Simulation summary

When TaGaAl [Cmcm] is calculated with DFT (r2SCAN), the Im ε_inter at ħω = 3 eV is 19 and the Im ε_inter at ħω = 5 eV is 19.

We ran DFT (r2SCAN) on YAuIn2 [P4/mmm] and found that its ρλ product along the least favorable axis is 13.9 ×10⁻¹⁶ Ω m².

We ran r2SCAN+rVV10 on CaY₄Sb₅ [Immm] and found that its modulus of rigidity (G) is 31.1 GPa, its Young's modulus (Y) is 79.6 GPa, its Poisson's ratio is 0.28, its density is 5.56 g cm⁻³, its bulk modulus −V(∂P/∂V) is 59.5 GPa and its universal anisotropy index A^U is 1.9.

We ran DFT (r2SCAN) on Y₃HgS [Pnma] and found that its plasma energy ħω_p (r2SCAN) is 2.07 eV, its ρ(300 K) for 8 nm × 8 nm wire from r2SCAN is 52.3 uOhm cm, its r2SCAN electron-phonon resistivity at 77 K in the Ziman approximation is 18.45 uOhm cm, its Drude relaxation time at 300 K (r2SCAN) is 12.0 fs, its temperature coefficient of the phonon-limited resistivity at 300 K in r2SCAN is 0.351 % per K and its resistivity ratio of the least conductive to the most conductive direction at the r2SCAN level is 7.98.

When recoil-free γ-ray resonance absorption by tin-119 in Ca₂SnS [R3̄m] is calculated with r2SCAN+rVV10, the Sn isomer shift relative to CaSnO₃ or SnO₂ is 2.33 mm/s, the Sn quadrupole splitting is 3.47 mm/s, the Sn-site V_zz is -41.9 ×10²¹ V/m² and the EFG asymmetry parameter η at the Sn site is 0.00.

When FeCo₅In₄ [P4/mmm] is calculated with DFT (r2SCAN), the avg. Im ε_inter for λ from 800 to 2500 nm is 21.

We ran DFT (r2SCAN) on Hf₄ZrMnSb₂ [I4/mcm] and found that its magnitude of the Zr quadrupole coupling constant is 26.2 MHz, its highest-frequency Zr NQR line is 7.87 MHz, its Mn-site V_zz is -0.11 ×10²¹ V/m², its EFG asymmetry parameter η at the Mn site is 0.00, its magnitude of the Mn quadrupole coupling constant is 0.888 MHz and its highest-frequency Mn NQR line is 0.266 MHz.

When CsBrF4 [Immm] is calculated with DFT (r2SCAN), the E above hull is 0.0 meV per atom, the cohesive energy is 2.67 eV atom⁻¹ and the density is 4.07 g cm⁻³.